Simulation summary

Q: What does DFT-PBEsol give for Mn₄AgC₂As (space group P6̄m2) (remark: another spin order may be lower)?
A: The magnetic moment per formula unit is 8.00 μB.

Q: What does r2SCAN+rVV10 give for Ca16Mg7CrBi16 (space group P1)?
A: The magnetic moment is 0.00 μB per formula unit.